Simulation summary

Zn2VO3(IO4) in Pc by r2SCAN, quasi-harmonic to first order, at constant pressure, with the electrons' part, if any -> C$_{P}$ (r²SCAN, T = 300 K) 211 J/(mol K)